Calculated properties

formula	symmetry	system	functional	result
trigonal barium silicide	P3̄m1, no. 164	-	r2SCAN	mean interband ε2 from 800 to 2500 nm 9.5
Ag₆InBi	P6̄m2, no. 187	-	r2SCAN	mean Bader charge (Ag) -0.08 e; mean Bader charge (In) 0.35 e; mean Bader charge (Bi) 0.14 e
Ia-3 Sc2O3(110) on P-4m2 AlInP2(112) [zincblende (110)]	-	-	r2SCAN+rVV10	work of separation 0.851 J/m²; shortest distance across 1.79 Å; interface dipole -1.41 eV
TiMo6S8	P1	-	r2SCAN	shear modulus 44 GPa; Young's modulus 115 GPa
MoMn₂Co	Fm3̄m, no. 225	-	r2SCAN	net magnetic moment 1.3 μB per atom
La₂Y₃In₄	P2₁/c, no. 14	-	r2SCAN	field gradient Vzz (La) 4.96 ×10²¹ V/m²; field gradient's asymmetry (La) 0.28; quadrupole coupling size (La) 24.7 MHz; highest NQR line (La) 5.25 MHz
VFe₄Ni₃	Immm, no. 71	-	r2SCAN	log moment slope with log volume 0.77; hydrostatic bulk modulus 182 GPa
Zn₃Cr₃O₈	R3̄m, no. 166	-	r2SCAN+U	formation energy -2.0 eV per atom
NiCoCr₄S₈	F4̄3m, no. 216	(310) facet, outermost layer half a layer of S, subsurface Cr (out of NiCoCr₂), half a layer of S, half a layer of Cr₂S₄, half a layer of S, NiCoCr (out of NiCoCr₂), half a layer of S and Cr₂S₄, from the bulk band edges	HSE06	surface electron affinity 5.1 eV
antiperovskite Sr₃BiN	-	-	r2SCAN	lattice thermal conductivity along a at 300 K by the Boltzmann equation in r2SCAN 2.87 W/(m K); lattice thermal conductivity along b at 300 K by the Boltzmann equation in r2SCAN 2.87 W/(m K); lattice thermal conductivity along c at 300 K by the Boltzmann equation in r2SCAN 2.87 W/(m K); free path beyond which half of the heat is carried at 300 K by the Boltzmann equation in r2SCAN 7.0 nm; mean lattice thermal conductivity with one isotope of each element at 300 K by the Boltzmann equation in r2SCAN 2.87 W/(m K); share of the heat-carrying phonons' scattering that is by four-phonon collisions at 300 K by the Boltzmann equation in r2SCAN 15.1 %
MnSnS₄	P2/m, no. 10	-	r2SCAN+rVV10	elastic constant (C44) 7.9 GPa; elastic constant (C55) 10.2 GPa; elastic constant (C66) 52.4 GPa; elastic constant (C15) 4.2 GPa; elastic constant (C25) -3.8 GPa; elastic constant (C35) 0.6 GPa
Ta₄MoSe₁₀	Cm, no. 8	-	r2SCAN+rVV10	bulk modulus 48 GPa